crystal & symmetry & case & theory & remark & surface formation energy [J/m²] & experiment \\
\hline
CaNiC$_{2}$O$_{6}$ & R-3 & (10-14) slab, O termination above O and C & r2SCAN+U & - & 0.56 & - \\
CsI & Fm-3m & (311) slab & r2SCAN+rVV10 & - & 0.22 & - \\
SC16 GaAs & Pa-3 & (100) slab & DFT-r2SCAN & - & 0.55 & GaAs (F-43m): surface energy = 0.76 J/m² (single crystal, (110) face, double cantilever beam) \\
Ba$_{3}$SiI$_{2}$ & Fddd & (010) slab, 6.9 Å film & DFT-HSE06 & - & 0.26 & - \\
B$_{4}$C & Cm & (31-1) slab & DFT-r2SCAN & may be polar & 3.23 & - \\
Be3GeSiON4 & Imm2 & (011) surface & DFT-r2SCAN & may be polar & 2.66 & - \\
Ac2O3 & Pnma & (100) surface & DFT-r2SCAN & - & 0.69 & - \\
Hf$_{7}$PdO$_{16}$ & P1 & (201) slab & DFT-r2SCAN & may be polar & 1.40 & - \\
monazite-type LaAsO$_{4}$ & P2$_{1}$/c & (011) slab & DFT-r2SCAN & - & 0.56 & - \\
Sc$_{2}$CaO$_{4}$ & Pmmn & (101) slab & DFT-r2SCAN & - & 1.21 & - \\
Ti$_{4}$N & Cmmm & (130) slab & DFT-r2SCAN & - & 2.11 & - \\
Sn$_{2}$PbK$_{2}$Se$_{4}$ & C2/m & (010) slab, 8.3 Å film & DFT-PBEsol & - & 0.27 & - \\